| crystal | symmetry | method | result |
|---|---|---|---|
| F₂Li₆Mn₂O₅ | #1 | r²SCAN+U | Mn 3d PDOS per atom integrated over occupied states 4.9; occupied Mn 3d band centre relative to the VBM -3.65 eV; O 2p PDOS per atom integrated over occupied states 5.3; occupied O 2p band centre relative to the VBM -2.81 eV; F 2p PDOS per atom integrated over occupied states 5.8; occupied F 2p band centre relative to the VBM -6.00 eV |
| Cl₅K₂La | #62 | r²SCAN+rVV10 | K 3p PDOS per atom integrated over occupied states 6.0; occupied K 3p band centre relative to the VBM -11.00 eV; La 5d PDOS per atom integrated over occupied states 1.6; La 4f PDOS per atom integrated over occupied states 0.2; occupied La 4f band centre relative to the VBM -0.91 eV; Cl 3p PDOS per atom integrated over occupied states 5.6 |
| KTl2AlF6 | Fm-3m | r2SCAN meta-GGA | K 3p PDOS per atom integrated over occupied states 6.0; occupied K 3p band centre relative to the VBM -10.02 eV; Tl 6s PDOS per atom integrated over occupied states 1.8; occupied Tl 6s band centre relative to the VBM -1.78 eV; Tl 6p PDOS per atom integrated over occupied states 0.4; occupied Tl 6p band centre relative to the VBM -2.43 eV |
| AuSe₂Y | #40 | r2SCAN meta-GGA | Y 4d PDOS per atom integrated over occupied states 1.8; Au 5d PDOS per atom integrated over occupied states 9.5; occupied Au 5d band centre relative to the VBM -3.62 eV; Se 4p PDOS per atom integrated over occupied states 4.7; occupied Se 4p band centre relative to the VBM -2.61 eV |
| Cs₂P₂Pt | #63 | r²SCAN+rVV10 | Cs 5p PDOS per atom integrated over occupied states 5.9; occupied Cs 5p band centre relative to the VBM -9.90 eV; Pt 5d PDOS per atom integrated over occupied states 9.0; occupied Pt 5d band centre relative to the VBM -2.87 eV; P 3p PDOS per atom integrated over occupied states 3.9; occupied P 3p band centre relative to the VBM -3.12 eV |
| FeN₄SrTa₂ | #63 | r2SCAN meta-GGA | Fe 3d PDOS per atom integrated over occupied states 6.5; normalized first moment of the occupied Fe 3d projected density of states about EF -3.05 eV; Ta 5d PDOS per atom integrated over occupied states 3.0; normalized first moment of the occupied Ta 5d projected density of states about EF -4.79 eV; N 2p PDOS per atom integrated over occupied states 4.3; normalized first moment of the occupied N 2p projected density of states about EF -5.17 eV |
| NiPdSnZr | #216 | r2SCAN meta-GGA | Sn 5s PDOS per atom integrated over occupied states 1.3; normalized first moment of the occupied Sn 5s projected density of states about EF -8.59 eV; Sn 5p PDOS per atom integrated over occupied states 3.1; normalized first moment of the occupied Sn 5p projected density of states about EF -3.74 eV |
| CuIn₃Zr₂ | #8 | r2SCAN meta-GGA | Zr 4d PDOS per atom integrated over occupied states 3.2; normalized first moment of the occupied Zr 4d projected density of states about EF -1.85 eV; Cu 3d PDOS per atom integrated over occupied states 9.7; normalized first moment of the occupied Cu 3d projected density of states about EF -3.29 eV; In 5s PDOS per atom integrated over occupied states 1.0; normalized first moment of the occupied In 5s projected density of states about EF -6.49 eV |
| C₉H₁₈N₂O₂ | #2 | r²SCAN+rVV10 | N 2p PDOS per atom integrated over occupied states 3.9; occupied N 2p band centre relative to the VBM -4.98 eV |
| Hf₅S₈ | #166 | r2SCAN meta-GGA | Hf 5d PDOS per atom integrated over occupied states 2.9; S 3p PDOS per atom integrated over occupied states 4.6; normalized first moment of the occupied S 3p projected density of states about EF -4.71 eV |
| O₃PbRbY | #11 | r²SCAN+rVV10 | Rb 4p PDOS per atom integrated over occupied states 5.9; occupied Rb 4p band centre relative to the VBM -10.07 eV; Pb 6s PDOS per atom integrated over occupied states 1.7; occupied Pb 6s band centre relative to the VBM -5.76 eV; Pb 6p PDOS per atom integrated over occupied states 1.2; occupied Pb 6p band centre relative to the VBM -2.33 eV |
| YMg2Au | Cmcm | r2SCAN meta-GGA | Y 4d PDOS per atom integrated over occupied states 2.4; normalized first moment of the occupied Y 4d projected density of states about EF -1.78 eV; Au 5d PDOS per atom integrated over occupied states 9.7; normalized first moment of the occupied Au 5d projected density of states about EF -5.31 eV |
| AcLa₂Rb₃Te₆ | #12 | r²SCAN+rVV10 | Ac 5f PDOS per atom integrated over occupied states 0.4; occupied Ac 5f band centre relative to the VBM -1.91 eV; Te 5s PDOS per atom integrated over occupied states 1.7; occupied Te 5s band centre relative to the VBM -9.46 eV; Te 5p PDOS per atom integrated over occupied states 4.8; occupied Te 5p band centre relative to the VBM -1.12 eV |
| PtRb₂Te₂ | #71 | r²SCAN+rVV10 | Te 5p PDOS per atom integrated over occupied states 4.7; occupied Te 5p band centre relative to the VBM -2.18 eV |
| BaPd₂Zn | #59 | r2SCAN meta-GGA | Ba 5p PDOS per atom integrated over occupied states 6.0; normalized first moment of the occupied Ba 5p projected density of states about EF -13.76 eV; Pd 4d PDOS per atom integrated over occupied states 9.6; normalized first moment of the occupied Pd 4d projected density of states about EF -2.72 eV; Zn 3d PDOS per atom integrated over occupied states 10; normalized first moment of the occupied Zn 3d projected density of states about EF -7.12 eV |
| La₈N₁₄OSi₅ | #2 | r2SCAN meta-GGA | La 5d PDOS per atom integrated over occupied states 1.3; occupied La 5d band centre relative to the VBM -2.35 eV; La 4f PDOS per atom integrated over occupied states 0.2; occupied La 4f band centre relative to the VBM -1.49 eV; Si 3p PDOS per atom integrated over occupied states 1.0; occupied Si 3p band centre relative to the VBM -4.12 eV |
| Mg3TiAu12 | P4/mmm | r2SCAN meta-GGA | Ti 3d PDOS per atom integrated over occupied states 2.8; normalized first moment of the occupied Ti 3d projected density of states about EF -2.03 eV; Au 5d PDOS per atom integrated over occupied states 9.8; normalized first moment of the occupied Au 5d projected density of states about EF -4.85 eV |
| LiO₆TaY₂ | #146 | r2SCAN meta-GGA | Y 4d PDOS per atom integrated over occupied states 1.2; occupied Y 4d band centre relative to the VBM -2.29 eV; Ta 5d PDOS per atom integrated over occupied states 2.3; occupied Ta 5d band centre relative to the VBM -3.19 eV; O 2p PDOS per atom integrated over occupied states 5.0; occupied O 2p band centre relative to the VBM -1.63 eV |
| CdFeO₆Te | #102 | r²SCAN+U | Cd 4d PDOS per atom integrated over occupied states 9.8; normalized first moment of the occupied Cd 4d projected density of states about EF -6.28 eV; Fe 3d PDOS per atom integrated over occupied states 5.6; normalized first moment of the occupied Fe 3d projected density of states about EF -5.88 eV; Te 5s PDOS per atom integrated over occupied states 0.7; normalized first moment of the occupied Te 5s projected density of states about EF -9.86 eV |
| FrAm(SO4)2 | P-1 | r2SCAN meta-GGA | Am 6d PDOS per atom integrated over occupied states 1.1; occupied Am 6d band centre relative to the VBM -5.90 eV; Am 5f PDOS per atom integrated over occupied states 6.2; occupied Am 5f band centre relative to the VBM -0.62 eV; S 3p PDOS per atom integrated over occupied states 1.2; occupied S 3p band centre relative to the VBM -7.67 eV |
| BiBr₆InNa₂ | #146 | r²SCAN+rVV10 | Bi 6s PDOS per atom integrated over occupied states 2.0; occupied Bi 6s band centre relative to the VBM -10.32 eV; Bi 6p PDOS per atom integrated over occupied states 2.0; In 5s PDOS per atom integrated over occupied states 1.9; occupied In 5s band centre relative to the VBM -2.32 eV; In 5p PDOS per atom integrated over occupied states 0.8 |
| C₁₄H₁₃BClF₂N₃O | #2 | r²SCAN+rVV10 | F 2p PDOS per atom integrated over occupied states 5.5; occupied F 2p band centre relative to the VBM -5.80 eV |
| Al₅Mg₃Sr₄ | #194 | r2SCAN meta-GGA | Al 3p PDOS per atom integrated over occupied states 2.7; normalized first moment of the occupied Al 3p projected density of states about EF -2.40 eV |
| CuSe | #63 | r²SCAN+rVV10 | Cu 3d PDOS per atom integrated over occupied states 9.7; normalized first moment of the occupied Cu 3d projected density of states about EF -2.45 eV; Se 4p PDOS per atom integrated over occupied states 4.6; normalized first moment of the occupied Se 4p projected density of states about EF -3.70 eV |